DFT results

Ti3Os3Si2P (P-62m) by r²SCAN+rVV10 → net moment per formula unit 0.00 μB
UPt2Ga (Pnma) by r2SCAN (remark: the magnetic order is undecided) → net moment per formula unit 2.47 μB
KEuPSe4 (P21/m) by vdW-DF2 (remark: in its own antiferromagnetic order) → magnetic moment per formula unit 0.00 μB
ScRu3B (Pm-3m) by PBE → total spin moment per formula unit 0.00 μB
Rb4LiSc2CuP4 (P-42m) by r²SCAN+rVV10 → total magnetic moment per formula unit 0.00 μB
GdCu3O3 (P2/c) by r²SCAN+rVV10 → total magnetic moment 0.00 μB per formula unit
α-sodium metaaluminate by r2SCAN → net magnetic moment 0.00 μB per formula unit
NaCdAsO4 (Pnma) by r2SCAN → total spin moment 0.00 μB per formula unit
NdTe3 (neodymium tritelluride) (Cmcm) by HSE06+D3(BJ) (remark: other calculations of this phase find no net moment) → magnetic moment 3.02 μB/formula unit
TiZnSb (P4/nmm) by r2SCAN → total magnetic moment 0.00 μB/formula unit
YVGe (I4/mmm) by r2SCAN → magnetic moment 0.00 μB per formula unit
Ag2CuFeO4 (P2/m) by r²SCAN+U → total spin moment 0.00 μB/formula unit
MgHfZr2N4 (I4/mmm) by r2SCAN → net moment 0.00 μB per formula unit
La2C2Te (P21/c) by r²SCAN+rVV10 → magnetic moment 0.00 μB per formula unit
Ta2Te (P4/nmm) by vdW-DF3-opt2 → net magnetic moment per formula unit 0.00 μB
Ba5Cr3O13 (P21) by r²SCAN+U → net magnetic moment 2.00 μB/formula unit
AlTiO3 (P3m1) by MS2 (remark: another spin order may be lower) → net moment 1.00 μB/formula unit
HfVSSe3 (P3m1) by rev-vdW-DF2 (remark: another spin order may be lower) → total magnetic moment 1.03 μB/formula unit
InMnF3 (Ama2) by HSE06 (remark: not the ground state) → total spin moment 5.0 μB per formula unit
Na2MnSnTe4 (P-4) by r2SCAN (remark: doubtful: it relaxed to a cell whose proportions differ from the given one's by over 8%) → total magnetic moment per formula unit 0.00 μB
Cr2Pd2AgAu3 (Fmmm) by r2SCAN (remark: another spin order may be lower) → net moment 8.58 μB per formula unit
RhCu8 (I4/mmm) by r2SCAN → net magnetic moment 0.00 μB/formula unit
BaCaP6 (Cm) by r²SCAN+rVV10 → net moment 0.00 μB/formula unit
Rb3LuF6 (P21/c) by r2SCAN → magnetic moment per formula unit 0.00 μB
YVO3 (Pnma) by r2SCAN → total magnetic moment 2.0 μB/formula unit
Ba7RhTa16O48 (C2/m) by r²SCANh → magnetic moment per formula unit 1.00 μB
BP (boron monophosphide) (R3m) by HSE06+D3 → total magnetic moment per formula unit 0.00 μB
YIn3O3 (P3) by r2SCAN → magnetic moment per formula unit 0.00 μB
CsGeIBr2 (P4/mmm) by r²SCAN+rVV10 → total magnetic moment per formula unit 0.00 μB
TeO3 (tellurium(VI) oxide) (R-3c) by r2SCAN → total magnetic moment 0.00 μB/formula unit
Fe2Co2PtNi (P4/mmm) by PBEsol (remark: another spin order may be lower) → net moment 10.04 μB/formula unit
TiOBr2 (Imm2) by r2SCAN → net moment per formula unit 0.00 μB